Calculated properties

Task: estimate the r²SCAN result for KMgH3 (Pm-3m).
Answer: isochoric molar heat capacity at 50 K 11.0 J/(mol K), isochoric molar heat capacity at 100 K 30.0 J/(mol K), isochoric molar heat capacity at 200 K 52.0 J/(mol K), isochoric molar heat capacity at 298 K 70.0 J/(mol K), isochoric molar heat capacity at 600 K 101.5 J/(mol K) and isochoric molar heat capacity at 1000 K 115.0 J/(mol K)

Q: What does r²SCAN+U give for Ni$_{3}$Se$_{4}$O$_{10}$Cl$_{2}$ (C2/m)?
A: The isochoric molar heat capacity at 50 K is 78 J/(mol K), the isochoric molar heat capacity at 100 K is 188 J/(mol K), the isochoric molar heat capacity at 200 K is 312 J/(mol K), the isochoric molar heat capacity at 298 K is 372 J/(mol K), the isochoric molar heat capacity at 600 K is 441 J/(mol K) and the isochoric molar heat capacity at 1000 K is 462 J/(mol K).

Q: What does r²SCAN+rVV10 give for Ho2MgSe4 (Fd-3m)?
A: The isochoric molar heat capacity at 50 K is 64.4 J/(mol K), the isochoric molar heat capacity at 100 K is 122.5 J/(mol K), the isochoric molar heat capacity at 200 K is 158.2 J/(mol K), the isochoric molar heat capacity at 298 K is 166.6 J/(mol K), the isochoric molar heat capacity at 600 K is 172.9 J/(mol K) and the isochoric molar heat capacity at 1000 K is 173.6 J/(mol K).

Task: estimate the r²SCAN+rVV10 result for AgGaTeSe (I2$_{1}$2$_{1}$2$_{1}$).
Answer: isochoric molar heat capacity at 50 K 44.8 J/(mol K), isochoric molar heat capacity at 100 K 74.0 J/(mol K), isochoric molar heat capacity at 200 K 91.6 J/(mol K), isochoric molar heat capacity at 298 K 96.0 J/(mol K), isochoric molar heat capacity at 600 K 98.8 J/(mol K) and isochoric molar heat capacity at 1000 K 99.6 J/(mol K)